We ran DFT-r2SCAN on KLi3Br4 (P63mc) and found that its volume of the conventional unit cell (16 atoms) is 482.1 Å³ and its volume per atom is 30.13 Å³.